{"compound": "CSi5", "space_group": "P3m1", "method": "PBEsol", "unit cell volume [Å³]": 99.20, "number of formula units Z": 1}
{"compound": "Sc5Ru", "space_group": "C2/m", "method": "r2SCAN", "unit cell volume [Å³]": 266.1, "number of formula units Z": 2}
{"compound": "Rh2Pt7", "space_group": "P-31m", "method": "SevenNet-0 (machine-learned potential)", "volume of the unit cell [Å³]": 138.5, "number of formula units Z": 1}
{"compound": "Li₂Ba₂TeO₆", "space_group": "R3̄m, rhombohedral", "method": "HSE06", "conventional cell volume (hexagonal axes) [Å³]": 446.8, "number of atoms in the cell": 33}
{"compound": "magnesium mercury zinc telluride MgHg₄Zn₃Te₈", "space_group": "P3m1, trigonal", "method": "PBEsol", "volume of the unit cell [Å³]": 510.3, "number of atoms in the cell": 16}
{"compound": "intermetallic Ca₂Mg₅Y", "space_group": "I4/mmm, tetragonal", "method": "PET-OMAD-S (machine-learned potential)", "cell volume V [Å³]": 430.3, "number of formula units Z": 2, "volume per atom [Å³]": 26.89}
{"compound": "bismuth gallium aluminum nitride Bi₂Ga₂AlN₅", "space_group": "I4̄m2, tetragonal", "method": "PBEsol", "unit cell volume [Å³]": 286.4, "number of atoms in the cell": 20}
{"compound": "Ti2Mo2Ru", "space_group": "I4/mmm", "method": "rMS-RPBEl", "unit cell volume (10 atoms) [Å³]": 152.4, "volume per atom [Å³]": 15.24}
{"compound": "SiP", "space_group": "P6₃/mmc, hexagonal", "method": "r2SCAN+D3(BJ)", "unit cell volume (Z = 2) [Å³]": 59.99}
{"compound": "ordered PbS₀.₇₅Se₀.₂₅", "space_group": "R3m, rhombohedral", "method": "r2SCAN", "remark": "doubtful: the cells may differ in a second way, such as a distortion that only some of them made, so their differences needn't come from the stated change", "cell volume V (hexagonal axes) [Å³]": 713.5, "number of atoms in the cell": 24}
{"compound": "NdOI", "space_group": "P4/nmm, tetragonal", "method": "r2SCAN+D3(BJ)", "unit-cell volume (Z = 2) [Å³]": 150.7}
{"compound": "ordered MgS₀.₅Te₀.₅", "space_group": "R3̄m, rhombohedral", "method": "r2SCAN", "unit-cell volume (hexagonal axes) [Å³]": 260.9, "number of atoms in the cell": 12}